When AgCuAs2N4 [I-4] is calculated with DFT-PBEsol, the density of electronic states g(E) within roughly 0.2 eV on either side of the Fermi level is 0.300 states/eV per atom.
We ran DFT (LDA) on ZrCdCu [P-6m2] and found that its density of electronic states g(E) within roughly 0.2 eV on either side of the Fermi level is 0.529 states/eV per atom and its average Fermi velocity is 4.421 10⁵ m/s.
We ran DFT-PBEsol on AlGaZn2Zr2 [P-6m2] and found that its density of electronic states g(E) within roughly 0.2 eV on either side of the Fermi level is 0.367 states/eV per atom, its Voigt–Reuss–Hill shear modulus is 85.72 GPa, its Hill Young's modulus E_H is 207.8 GPa, its elastic modulus C11 is 236.9 GPa, its elastic modulus C12 is 60.14 GPa and its elastic modulus C13 is 79.04 GPa.
We ran PBEsol+SOC on Fe3As [P6_3/mmc] (parallel spins) and found that its density of electronic states g(E) within roughly 0.2 eV on either side of the Fermi level is 0.974 states/eV per atom, its maximum spin magnetic moment on a single atom is 2.013 μ_B and its largest absolute orbital contribution to an atom's magnetic moment is 0.048 μ_B.